r2SCAN predicts that ZnSnTeO6 in P321 (at 300 K) has a median free path (heat carriers) of 53 nm, a median speed (heat carriers) of 3.1 km/s and a median lifetime (heat carriers) of 16 ps.

HSE06 gives Y4HfZrO10 in P-1, no. 2 a calculated widest gap near the Fermi level of 6.046 eV and a calculated gap between filled and empty levels of 6.046 eV.

r2SCAN gives Zr2Cr4Si5 in Ibam, no. 72 an interband ε2 (3 eV) of 15 and an interband ε2 (5 eV) of 12.

LDA gives a neutral missing cobalt atom (VCo) in Fe3Co in Cmmm, no. 65 (simulation box of 32 atoms) a density of states within about 0.4 eV of the Fermi level of 0.696 states/eV per atom, a spin polarisation near the Fermi level of -27.36 %, a net spin moment of the cell of 74.62 μB and a largest spin moment on one atom of 2.759 μB.